Computed values

Within r2SCAN+rVV10 with HSE06 band edges, Pt vacancy in CsRbPtH2 (R3m) is found to have a trap level Et − Ev (1+/2+) of 1.06 eV, a trap depth Ec − Et (1+/2+) of 2.17 eV, a trap level Et − Ev (0/1+) of 1.36 eV and a trap depth Ec − Et (0/1+) of 1.87 eV.

S_{As} in BaGa2As2 (P21/c) (4e Wyckoff site, (x, y, z) = (0.29, 0.11, 0.97)) was studied in r2SCAN+rVV10 with HSE06 band edges (remark: further charges may be stable), where its trap level Et − Ev (1-/1+) equals 1.25 eV and its trap depth Ec − Et (1-/1+) equals 0.48 eV.